{"compound": "ordered Ga0.25In0.75As", "space_group": "P2/m", "system": "at 1.5 GPa", "method": "r²SCAN", "remark": "without LO-TO splitting", "highest optical phonon frequency at Γ [1/cm]": 201}
{"compound": "AuZnIn4", "space_group": "P4/mmm", "method": "r²SCAN", "volume [Å³ per atom]": 23}
{"compound": "SrPd3Sn2", "space_group": "P6/mmm", "method": "r²SCAN", "G [GPa]": 38.5, "modulus of elasticity in tension [GPa]": 102, "Poisson's ratio σ": 0.32, "volumetric mass density [g/cm3]": 8.27, "bulk modulus (K) [GPa]": 89.7, "universal anisotropy factor AU": 0.30}
{"compound": "Hf2Mg2C", "space_group": "R-3m", "method": "PBEsol", "N(E) within ~0.2 eV of EF [states/eV per atom]": 0.422}
{"compound": "LaMgCuP2", "space_group": "P3m1", "method": "HSE06", "calculated Eg (direct) [eV]": 1.82, "calculated band gap in the presence of spin-orbit coupling [eV]": 1.03}
{"compound": "SnTa2O6", "space_group": "C2/m", "method": "r²SCAN", "ΔEf [eV atom⁻¹]": -2.6}
{"compound": "K2EuGeSe5", "space_group": "P21/c", "method": "r2SCAN+rVV10", "ΔEf [eV atom⁻¹]": -1.2}
{"compound": "Y2ZnS4", "space_group": "Fd-3m", "system": "holes", "method": "HSE06 + spin-orbit coupling", "Seebeck coefficient at room temperature and a carrier concentration of 1e+18 cm⁻³ [μV K⁻¹]": 549, "Seebeck coefficient at room temperature and a carrier concentration of 1e+19 cm⁻³ [μV K⁻¹]": 353, "Seebeck coefficient at room temperature and a carrier concentration of 1e+20 cm⁻³ [μV K⁻¹]": 174, "Seebeck coefficient at room temperature and a carrier concentration of 1e+21 cm⁻³ [μV K⁻¹]": 65}
{"compound": "YCuGa5", "space_group": "P4/mmm", "method": "r²SCAN", "Re εr at 633 nm wavelength": -10, "optical dielectric constant (imaginary part, 633 nm)": 30}
{"compound": "a-Si0.78Y0.22OxNy (N/(N+O) = 0.78)", "method": "r2SCAN+rVV10", "remark": "a learned potential made the glass", "gravimetric density [g/cm3]": 3.607, "modulus of elasticity in tension [GPa]": 192.305, "mean coordination of the cations": 4.596, "mean bond length [angstrom]": 1.953, "formation energy relative to the pure elements [eV atom⁻¹]": -1.678}
{"compound": "Y7Zn", "space_group": "P4/mmm", "method": "r²SCAN", "plasma frequency ωp [eV]": 2.15, "√⟨v_F²⟩ [×10⁵ m/s]": 2.41, "ρ0 × λ [×10⁻¹⁶ Ω m²]": 27.9, "min. plasma freq. [eV]": 1.15, "largest principal value of ωp [eV]": 2.50, "ρλ product along the best axis [×10⁻¹⁶ Ω m²]": 21.2}
{"compound": "MnIrCoAl", "space_group": "P4/nmm", "system": "+2.4% axial strain in the [001] direction", "method": "r2SCAN+SOC", "N(E) within ~0.2 eV of EF [states/eV per atom]": 0.595, "maximum local spin moment [μ_B]": 3.367, "magnitude of the largest atomic orbital magnetic moment [μ_B]": 0.034}
{"compound": "NiAs-type MoN", "space_group": "P63/mmc", "method": "r²SCAN", "% change in a per 1% change in cell volume": 0.38, "per cent change in c-axis length for a unit-cell volume change of 1 per cent": 0.23}
{"compound": "Ti2V3B6", "space_group": "Cmmm", "method": "r²SCAN", "plasma frequency ωp [eV]": 3.10, "√⟨v_F²⟩ [×10⁵ m/s]": 3.73, "ρ0 × λ [×10⁻¹⁶ Ω m²]": 20.1, "min. plasma freq. [eV]": 2.30, "largest principal value of ωp [eV]": 3.54, "ρλ product along the best axis [×10⁻¹⁶ Ω m²]": 16.0}
{"compound": "ordered Ba0.25Ca0.75Se", "space_group": "P4/mmm", "method": "r2SCAN+rVV10 shifted to the HSE06 gap", "direct-transition absorption onset at α = 1 × 10⁴ cm⁻¹ [eV]": 3.07, "calculated excess of the optical onset over the energy gap [eV]": 0.27, "direct-transition absorption onset at α = 10 × 10⁴ cm⁻¹ [eV]": 3.89, "α_dir(589 nm) [per μm]": 0.00, "theoretical maximum power conversion efficiency of a 0.5 μm thick solar cell from direct absorption [%]": 4.7}
{"compound": "Sc2Pd2Ag", "space_group": "P4/mbm", "system": "neutral B interstitial, 30-atom cell", "method": "r²SCAN", "maximum host-atom displacement Δr_max [angstrom]": 2.190}
{"compound": "Na2YAcF8", "space_group": "I-4m2", "method": "r2SCAN shifted to the HSE06 gap", "RI at 589 nm (polarization ⊥ c)": 1.47, "n (E ∥ c, λ = 589 nm)": 1.48}
{"compound": "Pt4Rh2NiAl7", "space_group": "C2/m", "method": "r²SCAN", "volumetric mass density [g/cm3]": 10.62, "average distance from each atom to its closest neighbor [angstrom]": 2.548, "lattice parameter a [angstrom]": 13.65, "b lattice parameter [angstrom]": 4.116, "c lattice constant [angstrom]": 8.869, "lattice parameter β (conventional cell) [°]": 129.3}
{"compound": "HfPd", "space_group": "Cmcm", "method": "r2SCAN+rVV10", "volume [Å³ per atom]": 18}
{"compound": "Zn4Ta2O9", "space_group": "P-3c1", "method": "r²SCAN", "E_hull [meV per atom]": 31, "crystal binding energy relative to isolated atoms [eV atom⁻¹]": 5.46, "volumetric mass density [g/cm3]": 7.77, "DFT+SOC formation energy [eV atom⁻¹]": -2.298}
{"compound": "SrFe(PO4)F2", "space_group": "P21/c", "method": "r2SCAN+U", "√⟨u_a²⟩ of P at 298 K [angstrom]": 0.066, "root-mean-square displacement of phosphorus atoms along b at 298 K [angstrom]": 0.074, "u_rms of P along c at 298 K [angstrom]": 0.068, "√⟨u_a²⟩ of O at 298 K [angstrom]": 0.096, "root-mean-square displacement of oxygen atoms along b at 298 K [angstrom]": 0.097, "u_rms of O along c at 298 K [angstrom]": 0.097}
{"compound": "YSc2Pd2", "space_group": "P4/mbm", "method": "r²SCAN", "Y 4d PDOS per atom integrated over occupied states": 2.2, "occupied Y 4d band centre relative to EF [eV]": -1.83, "Sc 3d PDOS per atom integrated over occupied states": 1.7, "occupied Sc 3d band centre relative to EF [eV]": -1.94, "Pd 4d PDOS per atom integrated over occupied states": 9.3, "occupied Pd 4d band centre relative to EF [eV]": -3.65}
{"compound": "MgSO4", "space_group": "Pnma", "system": "electrons", "method": "HSE06 + spin-orbit coupling", "peak relaxation-time-normalized power factor at room temperature [×10¹⁰ W/(m K² s)]": 3.0, "peak relaxation-time-normalized power factor at 600 K [×10¹⁰ W/(m K² s)]": 8.2, "peak relaxation-time-normalized power factor at 900 K [×10¹⁰ W/(m K² s)]": 15}
{"compound": "K2AgVSe4", "space_group": "Fddd", "method": "r2SCAN+rVV10 shifted to the HSE06 gap", "calculated excess of the optical onset over the energy gap [eV]": 0.13, "direct-transition absorption onset at α = 10 × 10⁴ cm⁻¹ [eV]": 2.32, "α_dir(589 nm) [per μm]": 1.5, "theoretical maximum power conversion efficiency of a 0.5 μm thick solar cell from direct absorption [%]": 20.0}